Calculated properties

Sr2AgAuO4 (C2/m, No. 12)
functional: DFT (r2SCAN)
√⟨u²⟩ per Cartesian component for Ag at 0 K: 0.044 angstrom
√⟨u²⟩ per Cartesian component for Sr at 0 K: 0.042 angstrom
√⟨u²⟩ per Cartesian component for Au at 0 K: 0.030 angstrom
√⟨u²⟩ per Cartesian component for O at 0 K: 0.059 angstrom

NaBa3NbO6 (R-3c)
functional: DFT (r2SCAN)
√⟨u²⟩ per Cartesian component for Na at 0 K: 0.064 angstrom
√⟨u²⟩ per Cartesian component for Ba at 0 K: 0.037 angstrom
√⟨u²⟩ per Cartesian component for Nb at 0 K: 0.033 angstrom
√⟨u²⟩ per Cartesian component for O at 0 K: 0.062 angstrom

SrCuSeF (P4/nmm, No. 129)
functional: DFT (r2SCAN)
√⟨u²⟩ per Cartesian component for Sr at 0 K: 0.042 angstrom
√⟨u²⟩ per Cartesian component for Cu at 0 K: 0.061 angstrom
√⟨u²⟩ per Cartesian component for Se at 0 K: 0.044 angstrom
√⟨u²⟩ per Cartesian component for F at 0 K: 0.062 angstrom

Mg2NbN3 (C2/c, No. 15)
functional: DFT (r2SCAN)
√⟨u²⟩ per Cartesian component for Mg at 0 K: 0.050 angstrom
√⟨u²⟩ per Cartesian component for Nb at 0 K: 0.032 angstrom
√⟨u²⟩ per Cartesian component for N at 0 K: 0.052 angstrom

La2ZnO4 (Pnma)
functional: DFT (r2SCAN)
√⟨u²⟩ per Cartesian component for La at 0 K: 0.033 angstrom
√⟨u²⟩ per Cartesian component for Zn at 0 K: 0.045 angstrom
√⟨u²⟩ per Cartesian component for O at 0 K: 0.061 angstrom

GaAlSb2 (I-42d, No. 122)
functional: r2SCAN+rVV10
√⟨u²⟩ per Cartesian component for Ga at 0 K: 0.045 angstrom
√⟨u²⟩ per Cartesian component for Al at 0 K: 0.054 angstrom
√⟨u²⟩ per Cartesian component for Sb at 0 K: 0.039 angstrom

Ag3CuI4 (I-42m, No. 121)
functional: r2SCAN+rVV10
√⟨u²⟩ per Cartesian component for Ag at 0 K: 0.062 angstrom
√⟨u²⟩ per Cartesian component for Cu at 0 K: 0.062 angstrom
√⟨u²⟩ per Cartesian component for I at 0 K: 0.050 angstrom

stannous sulfate (SnSO4) (Pnma, No. 62)
functional: r2SCAN+rVV10
√⟨u²⟩ per Cartesian component for Sn at 0 K: 0.046 angstrom
√⟨u²⟩ per Cartesian component for S at 0 K: 0.046 angstrom
√⟨u²⟩ per Cartesian component for O at 0 K: 0.068 angstrom

manganese sulfite (MnSO3) (R-3, No. 148)
functional: r2SCAN+U
√⟨u²⟩ per Cartesian component for Mn at 0 K: 0.047 angstrom
√⟨u²⟩ per Cartesian component for S at 0 K: 0.045 angstrom
√⟨u²⟩ per Cartesian component for O at 0 K: 0.062 angstrom

Ti2Rh (I4/mmm, No. 139)
functional: DFT (r2SCAN)
√⟨u²⟩ per Cartesian component for Ti at 0 K: 0.040 angstrom
√⟨u²⟩ per Cartesian component for Rh at 0 K: 0.034 angstrom

Ca3YRhO6 (R-3c, No. 167)
functional: DFT (r2SCAN)
√⟨u²⟩ per Cartesian component for Ca at 0 K: 0.048 angstrom
√⟨u²⟩ per Cartesian component for Y at 0 K: 0.034 angstrom
√⟨u²⟩ per Cartesian component for Rh at 0 K: 0.030 angstrom
√⟨u²⟩ per Cartesian component for O at 0 K: 0.058 angstrom

smithsonite (zinc carbonate) (R-3c, No. 167)
functional: DFT (r2SCAN)
√⟨u²⟩ per Cartesian component for Zn at 0 K: 0.042 angstrom
√⟨u²⟩ per Cartesian component for C at 0 K: 0.049 angstrom
√⟨u²⟩ per Cartesian component for O at 0 K: 0.056 angstrom

vanadium monoxide (VO) (Pmmn, No. 59)
functional: r2SCAN+U
√⟨u²⟩ per Cartesian component for V at 0 K: 0.038 angstrom
√⟨u²⟩ per Cartesian component for O at 0 K: 0.052 angstrom

gallium vanadate (GaVO4) (Cmcm, No. 63)
functional: DFT (r2SCAN)
√⟨u²⟩ per Cartesian component for Ga at 0 K: 0.037 angstrom
√⟨u²⟩ per Cartesian component for V at 0 K: 0.036 angstrom
√⟨u²⟩ per Cartesian component for O at 0 K: 0.055 angstrom

WMoF6 (R-3, No. 148)
functional: r2SCAN+U
√⟨u²⟩ per Cartesian component for W at 0 K: 0.031 angstrom
√⟨u²⟩ per Cartesian component for Mo at 0 K: 0.035 angstrom
√⟨u²⟩ per Cartesian component for F at 0 K: 0.066 angstrom

BaMo2(P2O7)2 (C2/c)
functional: r2SCAN+U
√⟨u²⟩ per Cartesian component for Ba at 0 K: 0.046 angstrom
√⟨u²⟩ per Cartesian component for Mo at 0 K: 0.033 angstrom
√⟨u²⟩ per Cartesian component for P at 0 K: 0.040 angstrom
√⟨u²⟩ per Cartesian component for O at 0 K: 0.060 angstrom

Sr4GeTe5 (I4, No. 79)
functional: r2SCAN+rVV10
√⟨u²⟩ per Cartesian component for Sr at 0 K: 0.046 angstrom
√⟨u²⟩ per Cartesian component for Ge at 0 K: 0.061 angstrom
√⟨u²⟩ per Cartesian component for Te at 0 K: 0.042 angstrom

Ba4La2RuSbO12 (C2/m)
functional: DFT (r2SCAN)
√⟨u²⟩ per Cartesian component for Ba at 0 K: 0.040 angstrom
√⟨u²⟩ per Cartesian component for La at 0 K: 0.031 angstrom
√⟨u²⟩ per Cartesian component for Ru at 0 K: 0.030 angstrom
√⟨u²⟩ per Cartesian component for Sb at 0 K: 0.028 angstrom
√⟨u²⟩ per Cartesian component for O at 0 K: 0.066 angstrom

GdCu4Ag (F-43m, No. 216)
functional: DFT (r2SCAN)
√⟨u²⟩ per Cartesian component for Gd at 0 K: 0.033 angstrom
√⟨u²⟩ per Cartesian component for Cu at 0 K: 0.044 angstrom
√⟨u²⟩ per Cartesian component for Ag at 0 K: 0.041 angstrom

Ca2ZnSb2 (Ibam, No. 72)
functional: r2SCAN+rVV10
√⟨u²⟩ per Cartesian component for Ca at 0 K: 0.057 angstrom
√⟨u²⟩ per Cartesian component for Zn at 0 K: 0.048 angstrom
√⟨u²⟩ per Cartesian component for Sb at 0 K: 0.041 angstrom

KNa2AuO2 (Pnnm, No. 58)
functional: DFT (r2SCAN)
√⟨u²⟩ per Cartesian component for K at 0 K: 0.063 angstrom
√⟨u²⟩ per Cartesian component for Na at 0 K: 0.068 angstrom
√⟨u²⟩ per Cartesian component for Au at 0 K: 0.036 angstrom
√⟨u²⟩ per Cartesian component for O at 0 K: 0.064 angstrom

Ba2N2F (C2/c, No. 15)
functional: DFT (r2SCAN)
√⟨u²⟩ per Cartesian component for Ba at 0 K: 0.039 angstrom
√⟨u²⟩ per Cartesian component for N at 0 K: 0.061 angstrom
√⟨u²⟩ per Cartesian component for F at 0 K: 0.078 angstrom

Be2GeSiAs4 (I-4, No. 82)
functional: DFT (r2SCAN)
√⟨u²⟩ per Cartesian component for Be at 0 K: 0.066 angstrom
√⟨u²⟩ per Cartesian component for Ge at 0 K: 0.039 angstrom
√⟨u²⟩ per Cartesian component for Si at 0 K: 0.047 angstrom
√⟨u²⟩ per Cartesian component for As at 0 K: 0.039 angstrom

monoclinic lanthanum tantalate
functional: DFT (r2SCAN)
√⟨u²⟩ per Cartesian component for La at 0 K: 0.034 angstrom
√⟨u²⟩ per Cartesian component for Ta at 0 K: 0.028 angstrom
√⟨u²⟩ per Cartesian component for O at 0 K: 0.057 angstrom